We ran r2SCAN meta-GGA on amorphous Zr51Mo49 (remark: a learned potential made the glass; this method failed its lab check) and found that its total thermal conductivity κ$_{tot}$ at 100 K is 2.43 W/m-K, its total thermal conductivity κ$_{tot}$ at 150 K is 3.44 W/m-K, its total thermal conductivity κ$_{tot}$ at 200 K is 4.40 W/m-K, its total thermal conductivity κ$_{tot}$ at 250 K is 5.34 W/m-K, its total thermal conductivity κ$_{tot}$ at 400 K is 8.18 W/m-K and its total thermal conductivity κ$_{tot}$ at 500 K is 10.1 W/m-K.
We ran r2SCAN meta-GGA on amorphous Zr$_{5}$WN$_{4}$ (remark: a learned potential made the glass; some cells are partly ordered; this method failed its lab check) and found that its total thermal conductivity κ$_{tot}$ at 600 K is 5.74 W/m-K.